{"compound": "GeLiO5Ta", "space_group": "P21/c, No. 14", "method": "DFT-r2SCAN", "conduction-band effective mass [m0]": 1.40}
{"compound": "CaFe3KNa3O16P4", "space_group": "Pm, No. 6", "method": "a learned potential, harmonic, on a structure that the potential relaxed and DFT didn't", "wavenumber of the lowest-lying q = 0 optical phonon computed with an ML potential (negative for an unstable mode) [1/cm]": 62, "highest Γ-point phonon frequency without LO-TO splitting (machine-learning potential) [1/cm]": 1193, "phonon ω_min over cell-doubling q (ML potential, < 0 if imaginary) [1/cm]": 39, "imaginary soft-mode frequency from an ML potential (most negative value, 0 if none) [1/cm]": 0, "maximum phonon frequency (machine-learning potential) [1/cm]": 1209, "MLIP-predicted mean phonon wavenumber [1/cm]": 436}